[r2SCAN+U] Fe4GeO8 in P-6m2: magnetisation with spins free to turn = 0.00 T, net moment per magnetic atom with spins free to turn = 0.00 μB